Simulation summary

triclinic Si4AsN3O2 in P1 by HSE06+BSE -> binding energy of the lowest direct exciton 0.722 eV, energy of the lowest bright exciton 4.168 eV, reflectance at 589 nm 14.11 %, refractive index at 589 nm 2.204